Simulation summary

With DFT-HSE06, we obtain for Ti3MoC4 [R-3m] a lowest optical phonon frequency at Γ (imaginary shown as negative) of 123.2 cm^-1.
With r²SCAN+D3(BJ), we obtain for TaWV2S8 [Pmm2] (+1.6% biaxial strain in the (010) plane) a magnetization M of 0.21 μB per atom.
Calculations on Sr2TeI2 [No. 164] (+2% biaxial strain in the (0001) plane) with rVV10 yield a lowest optical phonon frequency at Γ (imaginary shown as negative) of 45.43 cm^-1.
Calculations on KTlS4 [No. 1] with r²SCAN+rVV10 shifted to the HSE06 gap yield a calculated onset energy in excess of the band gap Eg of 0.08 eV, a linear absorption coefficient (direct transitions, 589 nm) of 8.6 per μm and a limiting efficiency of a 0.5-micrometre-thick solar cell based on the direct absorption spectrum of 28.8 %.
With DFT-r2SCAN, we obtain for β-B2O3 [No. 36] (at 600 K) a κL along a in a single 100 nm grain of 28 W/m-K, a lattice contribution to the thermal conductivity along b within one grain of size 100 nm of 22 W/m-K and a lattice contribution to the thermal conductivity along c within one grain of size 100 nm of 26 W/m-K.
With DFT-r2SCAN, we obtain for TiFe2Ni [No. 123] an ε″ (interband, 0.5 eV) of 29, an ε″ (interband, 0.75 eV) of 29, an ε″ (interband, 1 eV) of 27, an ε″ (interband, 1.25 eV) of 29, an ε″ (interband, 1.5 eV) of 34 and an ε″ (interband, 2 eV) of 34.
Calculations on LiAgGa2Po4 [I-4] with HSE06+D3 yield an atomic volume of 31.3 Å³/atom.
With r²SCAN+rVV10, we obtain for C3H9ClOPdS [P21/c] a ΔHf of -0.29 eV/atom.
With r²SCAN+rVV10, we obtain for C16H12Mn3N2O16 [P-1] an atomic volume of 9.6 Å³/atom.
With r²SCAN+rVV10, we obtain for a Mo(110)/ZrSiO4(110) junction (remark: this method failed a lab check: work of separation) a work of separation of 1.72 J m-2.
Calculations on a LaOF(001)/LaAsTe(001) junction with r²SCAN+rVV10 yield a work of separation of 1.25 J m-2, a shortest distance across the interface of 2.34 Å and an interface dipole of -0.04 eV.
With r²SCAN+U, we obtain for BiPuO4 [I41/amd] a local magnetic moment on Bi of -0.04 μ_B, a local magnetic moment on Pu of 3.41 μ_B and a local magnetic moment on O of -0.15 μ_B.
With DFT-HSE06, we obtain for ZrSiO4 [No. 216] (on the lattice of TiSiO4) a calculated Eg of 6.54 eV. In the lab, unstrained ZrSiO4 (amorphous) shows a band gap of 6.0 eV.
With DFT-r2SCAN, we obtain for Y5AuGa4 [No. 123] an Y–Ga nearest-neighbor distance of 3.08 Å and an Y–Au nearest-neighbor distance of 3.10 Å.
With DFT-HSE06, we obtain for C10H8CuN2O6PV [No. 2] a calculated Eg of 3.74 eV.
Calculations on the (110) facet of Ca2Y2O5 [No. 64] with DFT-r2SCAN (remark: may be polar) yield a surface energy per unit area of 1.52 J m-2.
With DFT-r2SCAN, we obtain for Mg3Hg3Se5Te [No. 156] a density ρ of 5.736 g cm⁻³, an average nearest-neighbor distance of 2.628 Å, a lattice parameter a of 4.348 Å, a cell length c of 21.16 Å and a ⟨d⟩ from the Hg site to its 4 NNs of 2.718 Å.
Calculations on PaCu4Al2 [No. 139] with DFT-r2SCAN yield a DOS(EF) (with SOC) of 0.63 per eV per atom.
With DFT-PBEsol, we obtain for RuCuAl6 [No. 65] an atomic volume of 14.9 Å³/atom.
Calculations on CaAcZnGa [No. 216] with DFT-r2SCAN yield an atomic volume of 27.6 Å³/atom.
With DFT-r2SCAN, we obtain for Ga2AlB2P5 [No. 160] (-1% uniaxial strain along [0001]) an average electron effective mass of 0.44 mₑ.
Calculations on Ta3W [No. 129] with DFT-r2SCAN yield a modulus of elasticity in shear of 60 GPa and a Young's modulus E of 164 GPa.
Calculations on amorphous Ge29Si10S40.3Se20.7 with DFT-HSE06 (remark: a learned potential made the glass) yield a calculated bandgap energy with band tails omitted of 2.570 eV.
With HSE06 with spin–orbit coupling, we obtain for In0.1875Al0.8125As0.9375P0.0625/AlAs on a (001) GaAs substrate a conduction band offset (AlAs relative to In0.1875Al0.8125As0.9375P0.0625) of -0.046 eV, a valence band offset (In0.1875Al0.8125As0.9375P0.0625 relative to AlAs) of 0.143 eV, a calculated band gap Eg of In0.1875Al0.8125As0.9375P0.0625 of 1.875 eV and a calculated band gap Eg of AlAs of 1.971 eV.
With DFT-r2SCAN, we obtain for Hf3ZnSi3 [C2/m] a density ρ of 9.87 g cm⁻³, a ΔE vs. competing phases of 57 meV per atom, an atomisation energy per atom of 5.61 eV/atom and a N(EF) of 0.23 per eV per atom.
Calculations on Rb3CrPu2Te6 [No. 12] with r²SCAN+rVV10 yield a rubidium 4p occupation number per atom of 6.0, a normalized first moment of the occupied Rb 4p projected density of states about the VBM of -11.59 eV, a chromium 3d occupation number per atom of 4.7, a normalized first moment of the occupied Cr 3d projected density of states about the VBM of -2.06 eV, a plutonium 6d occupation number per atom of 2.1 and a plutonium 5f occupation number per atom of 5.4.
Calculations on C on N's site in CdGaON [Pca21] (in equilibrium with the phases into which the crystal would decompose) with r²SCAN with HSE06 band edges (remark: further charges may be stable) yield an E_form at the VBM (q = 0) of 3.75 eV and an E_form at the VBM (q = -1) of 5.00 eV.
With DFT-r2SCAN, we obtain for L12 CrNi3 [No. 221] a modulus of elasticity in shear of 92 GPa and a Young's modulus E of 238 GPa.
With r²SCAN+rVV10, we obtain for amorphous Se0.35As0.33Ge0.32 (remark: a learned potential made the glass) a phonon heat capacity Cv(100 K) in the harmonic approximation of 0.222 kJ/(kg K), a phonon heat capacity Cv(150 K) in the harmonic approximation of 0.270 kJ/(kg K), a phonon heat capacity Cv(200 K) in the harmonic approximation of 0.293 kJ/(kg K), a phonon heat capacity Cv(250 K) in the harmonic approximation of 0.305 kJ/(kg K), a phonon heat capacity Cv(300 K) in the harmonic approximation of 0.312 kJ/(kg K) and a phonon heat capacity Cv(400 K) in the harmonic approximation of 0.320 kJ/(kg K).
With DFT-HSE06, we obtain for the (100) facet of ordered In0.4Al0.6N [No. 5] (3.6 Å film) a surface energy per unit area of 2.19 J m-2.
Calculations on PbBeSi2O6 [C2/c] with DFT-r2SCAN yield an E_hull of 57 meV per atom, an atomisation energy per atom of 5.94 eV/atom, a density ρ of 4.88 g cm⁻³ and an E_form (SOC) of -2.605 eV/atom.
With DFT-HSE06, we obtain for Na2MgBr2Cl2 [No. 139] an atomic volume of 26.4 Å³/atom.